Simulation summary

crystal & symmetry & case & method & remark & result \\
\hline
Fe4CoB3(0 0 1) & I4/mcm, tetragonal & another cut of the same face & DFT (PBEsol) & - & work function 5.1 eV \\
RbBa2P5O15 & Pc & - & rev-vdW-DF2 & - & computed least direct gap 5.21 eV \\
TeSe2 & P-3m1, trigonal & - & r2SCAN + SOC & The undoped crystal's own electrons and holes change the coefficient by 10 μV/K or more up to 10¹⁹ per cm³ at 300 K, up to 10²⁰ at 600 K and up to 10²⁰ at 900 K, and the second set's often at heavier doping and lower temperature too. Those values hang on the gap, and on giving electrons and holes the same relaxation time. r2SCAN usually makes a gap too narrow. HSE06 gives these bands a gap of 0.15 eV & undoped Seebeck coefficient (300 K) 7 μV/K; undoped Seebeck coefficient (600 K) 26 μV/K; undoped Seebeck coefficient (900 K) 24 μV/K \\
YCuS2 & P212121, orthorhombic & electrons in the conduction band & HSE06 + SOC & - & highest power factor over relaxation time (300 K) 8.2 ×10¹⁰ W/(m K² s); highest power factor over relaxation time (600 K) 26 ×10¹⁰ W/(m K² s) \\
Rb2BaNp2S7 & I4/mmm, tetragonal & - & r2SCAN+rVV10 & - & energy above hull 96 meV/atom; cohesive energy 4.62 eV/atom; density 4.70 g/cm³; formation energy with spin-orbit coupling -1.677 eV/atom \\
LaCu2AsN & Cmcm, orthorhombic & - & DFT (r2SCAN) & - & reflectance (450 nm) 35 %; reflectance (550 nm) 40 %; reflectance (633 nm) 34 %; reflectance (650 nm) 32 % \\
K2NpW3O12 & R-3m, rhombohedral & - & r2SCAN+U & - & mean Bader charge (K) 0.91 e; mean Bader charge (Np) 2.62 e; mean Bader charge (W) 3.26 e; mean Bader charge (O) -1.19 e \\
amorphous Hf0.3333O0.6667 & - & point defect Mg_{Hf} & hybrid DFT (HSE06) & this method missed its lab check; a learned potential made the glass & standard deviation over sites of the vertical level above valence band (charge -1 to -2) 0.27 eV \\
Mn3Co4Si & I4/mmm & (001) surface, ending in 2 Co over 2 Mn & DFT (r2SCAN) & - & work function 4.2 eV \\
InGa5Al2Sb8 & P1, triclinic & neutral point defect Ga_{Al} (site 1 of 2), 32-atom simulation cell, with respect to the elemental phases & DFT (r2SCAN) & - & defect formation energy 0.1 eV \\
NdDyTe2 & R-3m, rhombohedral & - & r2SCAN+rVV10 & - & volume 30 Å³/atom \\
NaLi2YP2 & P-3m1, trigonal & - & MACE-MPA-0 (machine-learned potential) & - & lowest optical phonon at the zone centre (negative if imaginary) 134.2 cm⁻¹ \\
V3Fe5B2 & P4/mbm, tetragonal & - & DFT (r2SCAN) & - & net moment 0.1 μB/atom \\
Ba2TiSi2O8(100) with a barium carbonate (100) overlayer & - & - & r2SCAN+rVV10 with HSE06 band edges & - & valence offset (film less substrate) 0.441 eV; conduction offset (film less substrate) 0.844 eV \\
Al4Ti3O12 & R-3, rhombohedral & - & TM & - & mean electron mass 2.14 m_e \\
NbW2 & I4/mmm, tetragonal & - & DFT (r2SCAN) & - & resistivity times mean free path along worst axis 11.6 ×10⁻¹⁶ Ω m² \\
C2H5ClN6PbS & P21/c & - & r2SCAN+rVV10 & - & elastic constant (C46) -2.1 GPa \\
Sr3Rh4Cu2 & C2/m, monoclinic & - & DFT (r2SCAN) & - & energy of formation -0.2 eV/atom \\
ZnScF5 & C2/c, monoclinic & - & DFT (r2SCAN) & - & electron density of states mass 0.76 m_e; effective density of conduction states at 300 K 1.7e+19 per cm³; distance to the next conduction band 0.25 eV; hole mass 2.7 m_e; hole density of states mass 3.4 m_e; effective density of valence states at 300 K 1.5e+20 per cm³ \\
Ca2Bi2O7 & Imma, orthorhombic & point defect Sb_{Bi} (site 1 of 2), 1-in-8 replacement & DFT (PBEsol) & - & substitution energy -2.2 eV \\
infinite-layer CaCuO2 & - & +1% equibiaxial strain in (100) & DFT (r2SCAN) & - & lowest optical phonon at the zone centre (negative if imaginary) 127.1 cm⁻¹ \\
LaTcO5 & P4/nmm & - & hybrid DFT (HSE06) & - & computed band gap 3.1 eV \\
HfZr2Ga2 & P4/mbm, tetragonal & - & DFT (r2SCAN) & - & computed band gap with spin-orbit coupling 0.00 eV \\
Li2AlH5 & P4/mmm, tetragonal & - & G0W0+BSE & - & binding energy of the lowest direct exciton 0.668 eV; refractive index at 589 nm with excitons 1.905 \\
SrPt4P6 & C2/c & - & r2SCAN + SOC & The undoped crystal's own electrons and holes change the coefficient by 10 μV/K or more up to 10¹⁸ per cm³ at 600 K and up to 10¹⁹ at 900 K, and the second set's often at heavier doping and lower temperature too. Those values, of which some even have their sign reversed, hang on the gap, and on giving electrons and holes the same relaxation time. r2SCAN usually makes a gap too narrow. HSE06 gives these bands a gap of 0.84 eV & undoped Seebeck coefficient (best conducting, 300 K) -549 μV/K; undoped Seebeck coefficient (best conducting, 600 K) -341 μV/K; undoped Seebeck coefficient (best conducting, 900 K) -258 μV/K; undoped Seebeck coefficient (second, 300 K) -82 μV/K; undoped Seebeck coefficient (second, 600 K) -4 μV/K; undoped Seebeck coefficient (second, 900 K) -5 μV/K \\
SrAg2In2 & I4/mmm, tetragonal & - & DFT (r2SCAN) & - & states at the Fermi level per eV per atom of its element (Sr 4d) 0.58; states at the Fermi level per eV per atom of its element (Ag 4d) 0.058; states at the Fermi level per eV per atom of its element (In 5s) 0.066; states at the Fermi level per eV per atom of its element (In 5p) 0.56 \\
Ca2NiCu4Ga3 & P-4m2 & - & DFT (r2SCAN) & - & plasma frequency 5.55 eV; rms Fermi velocity 6.52 ×10⁵ m/s; resistivity times mean free path 10.8 ×10⁻¹⁶ Ω m²; lowest plasma frequency 4.13 eV; highest plasma frequency 6.14 eV; resistivity times mean free path along best axis 8.92 ×10⁻¹⁶ Ω m² \\
Nb2AlC MAX phase & P63/mmc, hexagonal & - & revPBE+D3 & - & elastic constant C33 328 GPa; elastic constant C44 162 GPa; elastic constant C66 117 GPa \\
ordered Hf0.75Zr0.25O2 & P-4m2, tetragonal & -2.25% (100) biaxial strain, out-of-plane dimension fixed & PET-MAD-S 1.6+D3(BJ) (machine-learned potential) & - & energy relative to the unstrained cell 15.57 meV/atom; mean in-plane stress, positive in tension -10.71 GPa \\
CuMnTeO6 & P42nm, tetragonal & - & r2SCAN+U & - & magnetisation 0.25 T; spin polarisation at Fermi level 100 % \\
K3GeSe3 & C2/m & -1.2% biaxial strain in the (010) plane & DFT (r2SCAN) & - & lowest optical phonon at the zone centre (negative if imaginary) 50.91 cm⁻¹; mean electronic relative permittivity 4.063; long-wavelength refractive index (mean over directions) 2.016 \\
CaCu6Al6 & Immm, orthorhombic & - & DFT (r2SCAN) & - & energy of formation -0.3 eV/atom \\